Computed values

Within r2SCAN with spin–orbit coupling, monoclinic K2CaP2O6 (C2/m) is found to have a valence spin splitting of 0.00 meV, a valence spin splitting coefficient α of 0.00 eV Å, a conduction spin splitting of 0.00 meV and a conduction spin splitting coefficient α of 0.00 eV Å.
monoclinic AgPdS4 (P2/c) was studied in r2SCAN, where its wavelength (dip in reflectance) equals 440 nm and its reflectance (dip in reflectance) equals 26 %.
Within r2SCAN, tetragonal UNi2Si2 (I4/mmm) is found to have a shear modulus of 76 GPa and a Young's modulus of 194 GPa.
tetragonal Ca3Ni4B4N3 (I4/mmm) was studied in r2SCAN, where its permittivity at 633 nm (ε1) equals 4.5 and its permittivity at 633 nm (ε2) equals 12.